Crystal; Space group; Functional; Result
LiBiOI2; P4/nmm; an optimally tuned hybrid (PBE-based); "short-range HFX fraction α_SR (tuned) 34.6 %; WF spread Ω for the orbital used to tune the hybrid 3.21 Å²"
CoFeO3; Pna21; r2SCAN; site magnetic moment (max.) 3.68 Bohr magnetons